Simulation summary

Within r2SCAN meta-GGA, a V_Zn-Na_Zn pair in wurtzite ZnO (P6_3mc) (remark: the host may rearrange around Na_Zn–v_Zn(0)) is found to have a metastable acceptor ionization energy (0/−1) of 0.15 eV.

A Zn_Ga-Ca_Ga pair in hexagonal GaN was studied in r2SCAN meta-GGA, where its metastable acceptor ionization energy (0/−1) equals 0.15 eV.

Within r2SCAN meta-GGA, a vacancy of O next to a vacancy of Ti in rutile TiO2 (P42/mnm) (remark: sensitive to the host's soft mode; the host may rearrange around v_O–v_Ti(+1); the host may rearrange around v_O–v_Ti(0)) is found to have a metastable (+1/0) CTL above the VBM of 0.82 eV.

Within HSE06 hybrid DFT, N on Te's site next to a vacancy of Te in ZnTe (F-43m) (remark: N_Te–v_Te can rearrange into a lower defect) is found to have a metastable (+1/0) CTL above the VBM of 1.82 eV and a metastable donor ionization energy (+1/0) of 0.42 eV.

Within HSE06 hybrid DFT, a V_As-Cu_Ga pair in zinc blende GaAs (F-43m) is found to have a metastable (+1/0) CTL above the VBM of 0.75 eV, a metastable donor ionization energy (+1/0) of 0.60 eV, a metastable acceptor ionization energy (0/−1) of 0.30 eV, a metastable (0/−1) CTL below the CBM of 1.05 eV, a metastable (−1/−2) CTL above the VBM of 1.34 eV and a metastable (−1/−2) CTL below the CBM of 0.01 eV.

Al on Zn's site next to a vacancy of Ga in InGaZnO4 (P2/m) (an ordered alloy) was studied in HSE06 hybrid DFT (remark: the host may rearrange around Al_Zn–v_Ga(+1); Al_Zn–v_Ga can rearrange into a lower defect), where its metastable (+1/0) CTL above the VBM equals 1.61 eV and its metastable donor ionization energy (+1/0) equals 1.37 eV.

A V_O-V_O pair in ZrHfO4 (Pc) (an ordered alloy) was studied in HSE06 hybrid DFT, where its metastable (+4/+3) CTL above the VBM equals 3.76 eV, its metastable (+4/+3) CTL below the CBM equals 1.82 eV, its metastable (+3/+2) CTL above the VBM equals 3.58 eV, its metastable (+3/+2) CTL below the CBM equals 2.00 eV, its metastable acceptor ionization energy (0/−1) equals 4.98 eV and its metastable (0/−1) CTL below the CBM equals 0.60 eV.

Within HSE06 hybrid DFT, N_O in C-type Y2O3 is found to have a metastable (+4/+3) CTL above the VBM of 1.36 eV, a metastable (+4/+3) CTL below the CBM of 4.30 eV, a metastable (+3/+2) CTL above the VBM of 1.20 eV, a metastable (+3/+2) CTL below the CBM of 4.46 eV, a metastable (+2/+1) CTL above the VBM of 2.06 eV and a metastable (+2/+1) CTL below the CBM of 3.60 eV.

Within HSE06 hybrid DFT, an O_i-Hf_Zr pair in monoclinic ZrO2 is found to have a metastable (+2/+1) CTL above the VBM of 1.01 eV, a metastable (+2/+1) CTL below the CBM of 4.20 eV, a metastable (+1/0) CTL above the VBM of 0.97 eV, a metastable donor ionization energy (+1/0) of 4.24 eV, a metastable acceptor ionization energy (0/−1) of 2.89 eV and a metastable (0/−1) CTL below the CBM of 2.32 eV.

F on O's site next to O on N's site in Si2N2O (Cmc21) was studied in HSE06 hybrid DFT, where its metastable (+2/+1) CTL above the VBM equals 3.79 eV, its metastable (+2/+1) CTL below the CBM equals 2.82 eV, its metastable (+1/0) CTL above the VBM equals 1.38 eV, its metastable donor ionization energy (+1/0) equals 5.22 eV, its metastable acceptor ionization energy (0/−1) equals 5.82 eV and its metastable (0/−1) CTL below the CBM equals 0.78 eV.